Computed values

tetragonal barium ditelluride (BaTe<sub>2</sub>) (#140), As replacing Te; DD-RSH-CAM; charge-state transition level (0/−1) referenced to the VBM 0.47 eV; charge-state transition level (0/−1) under the CBM 0.86 eV
monoclinic Sc<sub>3</sub>GeTe<sub>2</sub> (#15); r²SCAN; CIELAB lightness L* 69; colour parameter a* -1; CIELAB b* (+ yellow, − blue) 0.00; CIELAB chroma C* 1
Sn2IF3 (Cmcm), holes; HSE06 + SOC; Seebeck coefficient (1e+18 cm⁻³ doping, 900 K) 687 uV/K; Seebeck coefficient (1e+19 cm⁻³ doping, 900 K) 490 uV/K; Seebeck coefficient (1e+20 cm⁻³ doping, 900 K) 303 uV/K; Seebeck coefficient (1e+21 cm⁻³ doping, 900 K) 162 uV/K
orthorhombic Fe<sub>2</sub>Pd<sub>3</sub>Cu<sub>3</sub> (#71); r²SCAN; bulk elastic modulus 170 GPa
orthorhombic V<sub>2</sub>NiB<sub>2</sub> (#58); GGA-PBE; computed k-mesh bandgap (can be wider than the actual bandgap, values under 0.1 eV given as 0) 0.00 eV
tetragonal W<sub>2</sub>Rh<sub>3</sub>Zn (#123); r²SCAN; ħω_p 6.19 eV; r.m.s. Fermi speed 6.57 ×10⁵ m/s; electrical resistivity times electron MFP 8.66 ×10⁻¹⁶ Ω m²; minimum unscreened plasma frequency 5.26 eV; maximum plasma frequency 6.61 eV; electrical resistivity times electron mean free path (ρ·λ) for transport along the best axis 7.58 ×10⁻¹⁶ Ω m²
monoclinic bismuth monosulfide (BiS) (#8); r2SCAN+rVV10; elastic constant C<sub>46</sub> -0.7 GPa
monoclinic Fe<sub>7</sub>Co (#10); r²SCAN; total magnetic moment per atom 2.5 Bohr magnetons per atom
monoclinic Ti<sub>5</sub>Rh<sub>6</sub>Ge (#10); r²SCAN; highest magnetic moment on any atom 0.49 Bohr magnetons; saturation magnetisation μ_0M_s 0.00 T; absolute value of the spin polarization at E<sub>F</sub> 0.00 %; ferromagnetic stabilization energy relative to the lowest competing magnetic order -12 meV per magnetic atom
NiSnTeO6 (P-31c); r2SCAN+U; highest magnetic moment on any atom 1.69 Bohr magnetons; saturation magnetisation μ_0M_s 0.00 T; ferromagnetic stabilization energy relative to the lowest competing magnetic order -1 meV per magnetic atom
tetragonal CaMgCu (#129), neutral C interstitial, 48-atom simulation cell, with respect to the elemental phases; SevenNet-l3i5 (machine-learned potential); defect formation enthalpy ΔH<sub>f</sub> 1.2 eV
TlCoPuCl6 (Cc); r2SCAN+U; nearest-neighbour Co–Cl distance 2.47 angstrom; nearest-neighbour Pu–Cl distance 2.72 angstrom; nearest-neighbour Tl–Cl distance 3.20 angstrom
monoclinic La<sub>2</sub>ZnVO<sub>6</sub> (#14); r2SCAN+U; n(La 5d) per atom summed over filled states 1.1; barycentre of the filled part of the La 5d band referenced to the valence band edge E<sub>v</sub> -3.99 eV; n(La 4f) per atom summed over filled states 0.2; barycentre of the filled part of the La 4f band referenced to the valence band edge E<sub>v</sub> -2.98 eV; n(Zn 3d) per atom summed over filled states 9.9; barycentre of the filled part of the Zn 3d band referenced to the valence band edge E<sub>v</sub> -5.59 eV
LiHoAuAl (F-43m); r2SCAN shifted to the HSE06 gap (remark: 4f levels left out); refractive index extrapolated to infinite wavelength 4.39; optical dielectric constant 19.3; n at 589 nm 4.13; direct-transition absorption onset at α = 1 × 10⁴ cm⁻¹ 1.46 eV; computed optical absorption onset relative to E<sub>g</sub> 0.99 eV; direct-transition absorption onset at α = 10 × 10⁴ cm⁻¹ 1.50 eV
rhombohedral PtNi<sub>2</sub>Si<sub>4</sub> (#166), at 6 GPa; r²SCAN; ΔV/V -3.033 %
trigonal ScInTeO<sub>6</sub> (#163); r²SCAN; highest polar LO phonon frequency 742 cm-1
tetragonal CdSn<sub>4</sub>Te<sub>5</sub> (#79); GGA-PBEsol; mean atomic volume 30 Å³ per atom
tetragonal MgAg<sub>2</sub>GeO<sub>4</sub> (#82), Au replacing Mg, on 1 of 4 sublattice sites; HISS; computed E<sub>gap</sub> (HOMO-LUMO) 1.895 eV; total spin moment per cell 1 Bohr magnetons; maximum local spin moment 0.429 Bohr magnetons
monoclinic U<sub>2</sub>Mo<sub>3</sub>Ge<sub>4</sub> (#14); r²SCAN; crystallographic density D<sub>x</sub> 10.8 g/cc
trigonal Pd<sub>3</sub>As<sub>2</sub>S<sub>8</sub> (#164); r2SCAN and r2SCAN+rVV10; highest polar LO phonon frequency 536 cm-1
CsSbF4 (C2), Br substituting for F (1-fold site), 1 in 16; SCAN+rVV10; computed largest gap near E<sub>F</sub> 4.366 eV; computed E<sub>gap</sub> (HOMO-LUMO) 4.366 eV
Cs3Ce2AcS6 (C2/m); r2SCAN+rVV10; magnitude of the Ce spin magnetic moment with spin-orbit coupling 0.99 Bohr magnetons
monoclinic K<sub>4</sub>Cm<sub>2</sub>(CO<sub>3</sub>)<sub>3</sub>F<sub>4</sub> (#5); r²SCAN; net magnetisation 0.00 μB per formula unit
rhombohedral InGa<sub>3</sub>P<sub>3</sub>As (#160); r²SCAN; lowest q = 0 optical phonon frequency ν<sub>opt</sub> (minus sign if imaginary) 46.31 cm-1; orientation-averaged phonon thermal conductivity at room temperature 21.79 W m⁻¹ K⁻¹; 300 K lattice thermal conductivity (LTC) transverse to the c axis 26.06 W m⁻¹ K⁻¹; mean κ<sub>lat</sub> of the monoisotopic crystal at room temperature 22.41 W m⁻¹ K⁻¹
rhombohedral HoMo<sub>6</sub>Se<sub>8</sub> (#148); r²SCAN; σ<sub>abs</sub>/V for a small spherical nanoparticle in water at λ = 400–700 nm 6.9 μm²/μm³; σ<sub>abs</sub>/V for a small spherical nanoparticle in water at λ = 700–1350 nm 1.4 μm²/μm³
cubic MgAl<sub>3</sub> (#221); PBEsol+SOC; electronic DOS in a window of about ±0.2 eV centered on the Fermi energy 0.343 states/eV per atom
Na3Y3ThTe8 (R-3m); r2SCAN+rVV10; n(Y 4d) per atom summed over filled states 1.8; n(Th 6d) per atom summed over filled states 2.4; n(Th 5f) per atom summed over filled states 0.6; barycentre of the filled part of the Th 5f band referenced to the valence band edge E<sub>v</sub> -0.91 eV; n(Te 5s) per atom summed over filled states 1.7; barycentre of the filled part of the Te 5s band referenced to the valence band edge E<sub>v</sub> -10.09 eV
Sr3Sn2O7 (Cmcm); r2SCANh; E<sub>f</sub> -2.6 eV/atom
Mg2ZnNi (P4/mmm); GGA-PBEsol; electronic DOS in a window of about ±0.2 eV centered on the Fermi energy 0.392 states/eV per atom; VRH shear modulus G 35.40 GPa; isotropic Young's modulus in the Voigt–Reuss–Hill (VRH) scheme 92.07 GPa; elastic stiffness constant C<sub>11</sub> 145.1 GPa; elastic stiffness constant C<sub>12</sub> 13.90 GPa; elastic stiffness constant C<sub>13</sub> 71.66 GPa
cubic Y<sub>12</sub>Ni<sub>6</sub>Bi (#204); r²SCAN; density of states at the Fermi energy 0.87 per eV per atom
monoclinic Ba<sub>5</sub>SrO<sub>6</sub> (#12), Sr vacancy, under the most favorable growth conditions for the defect; r2SCAN with HSE06 band edges (remark: further charges may be stable); E<sub>form</sub> at the VBM (q = -1) 3.28 eV; E<sub>form</sub> at the VBM (q = -2) 3.74 eV
monoclinic Sc<sub>4</sub>Pd<sub>2</sub>Cu<sub>3</sub> (#12); r²SCAN; real part of the dielectric function at 633 nm -4.2; imaginary part of the dielectric function at 633 nm 11